First-principles data

With r2SCAN+D3(BJ), we obtain for monoclinic Bi$_2$Sb$_2$S$_2$TeSe$_3$ [Cm] a unit cell volume of 567.7 Å³ and a number of atoms in the cell of 20.
With PBEsol, we obtain for cubic Hf$_{12}$IrPt$_3$ [Fm$\bar{3}$] a unit cell volume (64 atoms) of 1205 Å³.
With r2SCANh, we obtain for monoclinic NaSrCaGeN$_3$ [C2/m] a unit cell volume (Z = 4) of 416.1 Å³ and a volume per atom of 14.86 Å³.
Calculations on Cu2HgSnS4 [I-42m] with MACE-MPA-0 (machine-learned potential) yield a unit cell volume of 351.4 Å³, a number of atoms in the cell of 16 and a volume per atom of 21.96 Å³.
Calculations on monoclinic Ga$_3$Al$_3$Sb$_2$PAs$_3$ [Cm] with r2SCAN yield a unit cell volume of 582.8 Å³, a number of formula units Z of 2 and a volume per atom of 24.28 Å³.
Calculations on trigonal NaLi$_2$LaP$_2$ [P$\bar{3}$m1] with r2SCAN yield a unit cell volume (Z = 1) of 114.4 Å³.
With PBEsol, we obtain for In5Al2P2As5 [R3m] a unit cell volume (hexagonal axes) of 1086 Å³, a number of formula units Z of 3 and a volume per atom of 25.85 Å³.
With PBEsol, we obtain for tetragonal LiBSiS$_4$ [I$\bar{4}$] a unit cell volume (Z = 2) of 251.7 Å³.
With N12-SX, we obtain for cubic Cs$_2$KAsF$_6$ [Fm$\bar{3}$m] a unit cell volume of 795.8 Å³ and a number of formula units Z of 4.
Calculations on triclinic ZnTlAlSeS$_2$Te [P1] with r2SCAN+rVV10 yield a unit cell volume (Z = 1) of 179.7 Å³.
Calculations on tetragonal Lu$_5$Pd$_2$Bi [I4/mcm] with r2SCAN+rVV10 yield a unit cell volume (32 atoms) of 765.1 Å³.
With HSE06+D3, we obtain for braunite (Mn$_7$SiO$_{12}$) (remark: D3 may have made this false) a unit cell volume (160 atoms) of 1635 Å³.
With PBEsol, we obtain for tetragonal CuRuTa$_2$ [P4/mmm] a unit cell volume (Z = 3) of 180.0 Å³.
With r2SCAN, we obtain for orthorhombic Ti$_3$SnN [Cmcm] a unit cell volume of 299.0 Å³, a number of formula units Z of 4 and a volume per atom of 14.95 Å³.
With PBEsol, we obtain for β-stannous telluride a unit cell volume (Z = 4) of 248.8 Å³.
Calculations on trigonal NiReSbO$_7$ [P$\bar{3}$] with r2SCAN+U+rVV10 yield a unit cell volume (Z = 2) of 264.6 Å³.
With MACE-MPA-0 (machine-learned potential), we obtain for trigonal HgBe$_3$S$_3$Te [P3m1] a unit cell volume (8 atoms) of 154.9 Å³ and a volume per atom of 19.37 Å³.
With rev-vdW-DF2, we obtain for tetragonal Ti$_4$Zr [I4/m] a unit cell volume (10 atoms) of 180.3 Å³.
With HSE06, we obtain for Ti2Cr2C3N [R-3m] a unit cell volume (hexagonal axes, 24 atoms) of 211.2 Å³.
Calculations on monoclinic C$_2$H$_6$BaN$_4$O$_5$ [P2$_1$/c] with r2SCAN+rVV10 yield a unit cell volume (72 atoms) of 743.0 Å³ and a volume per atom of 10.32 Å³.
With PBEsol, we obtain for cubic BaSr$_3$O$_4$ [Pm$\bar{3}$m] a unit cell volume of 143.1 Å³, a number of formula units Z of 1 and a volume per atom of 17.88 Å³.
With r2SCAN+rVV10, we obtain for trigonal Na$_3$NbI$_2$F$_6$ [P$\bar{3}$] a unit cell volume of 248.5 Å³ and a number of formula units Z of 1.
Calculations on Pb3SnSe3Te [Amm2] with PBEsol yield a unit cell volume of 465.8 Å³, a number of formula units Z of 2 and a volume per atom of 29.11 Å³.
With PET-OMat-S+D3(BJ) (machine-learned potential), we obtain for InGaSeTe [R3m] a unit cell volume (hexagonal axes, 12 atoms) of 352.6 Å³ and a volume per atom of 29.38 Å³.